## tetragonal MgGeAs₂ [I4̄2d, No. 122]
HSE06 results
p-type Fermi surface complexity factor calculated with the HSE06 hybrid functional: 0.9
hole mass m_h along the lowest-mass direction with the HSE06 hybrid functional: 0.21 m0
largest principal hole effective mass (HSE06): 0.48 m0
HSE06 minimum direct VB1–VB2 splitting near the VBM: 0.13 eV
assured HSE06 complexity factor for holes: 0.9
assured hole density-of-states effective mass (HSE06): 0.31 m0